{"formula": "AsPd₅", "sg": "No. 12", "xc": "r²SCAN", "unit-cell volume (24 atoms) [Å³]": 362.6}
{"formula": "1T-platinum(IV) selenide", "xc": "optB88-vdW", "unit-cell volume (Z = 1) [Å³]": 66.58}
{"formula": "O₆PbSrTaTl", "sg": "No. 146", "xc": "r²SCAN", "unit-cell volume (hexagonal axes, 30 atoms) [Å³]": 422.1}
{"formula": "Li₂MgS₄Sn", "sg": "No. 82", "xc": "PBEsol", "unit-cell volume [Å³]": 353.5, "number of formula units Z": 2}
{"formula": "Cu₅Pt", "sg": "No. 123", "xc": "optPBE-vdW", "unit-cell volume [Å³]": 77.19, "number of formula units Z": 1}
{"formula": "AsMgRh", "sg": "No. 189", "xc": "r²SCAN", "unit-cell volume (Z = 3) [Å³]": 143.8}
{"formula": "CoCu", "sg": "No. 221", "xc": "PBEsol", "unit-cell volume (Z = 1) [Å³]": 21.73}
{"formula": "germanium", "sg": "No. 139", "xc": "MACE-MPA-0+D3(BJ) (machine-learned potential)", "unit-cell volume [Å³]": 195.0, "number of atoms in the cell": 8}